Simulation summary

| Formula | Symmetry | Functional | Result |
|---|---|---|---|
| orthorhombic LiNiTaO₄ | Imma | r2SCAN+U | largest atomic moment 1.68 μB; magnetisation 0.00 T; lead of parallel spins over the best other order -5 meV per magnetic atom |
| NbPt2 | Immm | DFT-PBEsol | density of states within about 0.2 eV of the Fermi level 0.531 states/eV per atom; mean Fermi velocity 6.272 10⁵ m/s; shear modulus (Hill average) 124.3 GPa; Young's modulus (Hill average) 324.0 GPa; Poisson's ratio (Hill average) 0.304; longitudinal speed of sound in a polycrystal 5.059 km/s |